{"formula": "Ti6Nb2MoNi3", "sg": "Cmmm", "xc": "r2SCAN", "average distance from Mo to its 14 nearest neighbors [Å]": 2.895}